First-principles data

According to phonons alone in r²SCAN, at 300 K, AuSr2 [I4/mmm] has an electron λ_mfp (300 K, r2SCAN) of 10.6 nm.
According to DFT-PBEsol, AlNa3P2 [C2/c] (biaxially strained by -1.5% in the (001) plane) (remark: doubtful: it relaxed to a cell whose proportions differ from the given one's by over 8%) has an electron band mass of 0.49 mₑ.
According to DFT-HSE06, Be2MgBr6 [Pmm2] has a calculated direct gap E_g^dir of 5.20 eV.
At the DFT-r2SCAN level, Ru2LuC2 [P-3m1] shows a magnetic moment of 0.00 μB/atom.